1. In₂AuAg₈ in C2/m: r²SCAN 5p-projected electron count per In site in the occupied bands 2.5, occupied In 5p band centre relative to EF -3.44 eV
2. YCrRh4Ga2 in P4/mmm: r²SCAN 4s-projected electron count per Ga site in the occupied bands 1.1, occupied Ga 4s band centre relative to EF -7.05 eV, 4p-projected electron count per Ga site in the occupied bands 2.2, occupied Ga 4p band centre relative to EF -3.53 eV
3. Np₃BaCs₄O₁₂ in Im3̄m: r²SCAN+U 5f-projected electron count per Np site in the occupied bands 3.6, neptunium 5f band centre (filled states only, valence band top at zero) -1.45 eV, 2p-projected electron count per O site in the occupied bands 4.7, oxygen 2p band centre (filled states only, valence band top at zero) -1.97 eV
4. RhGeSb in P21/c: r²SCAN 4d-projected electron count per Rh site in the occupied bands 8.4, occupied Rh 4d band centre relative to EF -2.65 eV, 4s-projected electron count per Ge site in the occupied bands 1.5, occupied Ge 4s band centre relative to EF -8.17 eV, 4p-projected electron count per Ge site in the occupied bands 2.5, occupied Ge 4p band centre relative to EF -3.00 eV
5. LaRu2As2 in P4/nmm: r²SCAN 5d-projected electron count per La site in the occupied bands 2.1, occupied La 5d band centre relative to EF -2.66 eV, 4f-projected electron count per La site in the occupied bands 0.2, occupied La 4f band centre relative to EF -1.70 eV, 4d-projected electron count per Ru site in the occupied bands 7.4, occupied Ru 4d band centre relative to EF -2.29 eV
6. Ra₂YbB₂O₆ in C2/m: r²SCAN 5d-projected electron count per Yb site in the occupied bands 0.9, occupied Yb 5d band centre relative to EF -7.32 eV, occupied Yb 4f band centre relative to EF -0.08 eV, 2p-projected electron count per B site in the occupied bands 1.0, occupied B 2p band centre relative to EF -8.51 eV
7. In7Sn2Bi3 in P2/m: r²SCAN+rVV10 5s-projected electron count per In site in the occupied bands 1.4, occupied In 5s band centre relative to EF -4.59 eV, 5p-projected electron count per In site in the occupied bands 1.7, occupied In 5p band centre relative to EF -3.74 eV, 5s-projected electron count per Sn site in the occupied bands 1.6, occupied Sn 5s band centre relative to EF -6.68 eV
8. Nb₂Cs₅S₄Br₉ in Immm: r²SCAN+rVV10 5p-projected electron count per Cs site in the occupied bands 6.0, cesium 5p band centre (filled states only, valence band top at zero) -7.77 eV, 4d-projected electron count per Nb site in the occupied bands 3.9, 3p-projected electron count per S site in the occupied bands 4.2, 4p-projected electron count per Br site in the occupied bands 5.6, bromine 4p band centre (filled states only, valence band top at zero) -2.24 eV
9. Al₂PtRhNi₂Ti₂ in P4̄m2: r²SCAN 5d-projected electron count per Pt site in the occupied bands 8.9, occupied Pt 5d band centre relative to EF -4.70 eV, 3p-projected electron count per Al site in the occupied bands 2.6, occupied Al 3p band centre relative to EF -3.84 eV
10. C10H14MnN4O8 in P-1: r²SCAN+rVV10 2p-projected electron count per N site in the occupied bands 3.0, nitrogen 2p band centre (filled states only, valence band top at zero) -5.81 eV, 1s-projected electron count per H site in the occupied bands 0.5, hydrogen 1s band centre (filled states only, valence band top at zero) -8.17 eV
11. Au₂Ru₂La₇ in Imm2: r²SCAN 5d-projected electron count per Au site in the occupied bands 9.5, occupied Au 5d band centre relative to EF -5.03 eV
12. Ga₃Zn₄RhSr₂ in P4̄m2: r²SCAN 4d-projected electron count per Rh site in the occupied bands 8.7, occupied Rh 4d band centre relative to EF -1.89 eV, 3d-projected electron count per Zn site in the occupied bands 10, occupied Zn 3d band centre relative to EF -7.35 eV, 4s-projected electron count per Ga site in the occupied bands 1.6, occupied Ga 4s band centre relative to EF -6.37 eV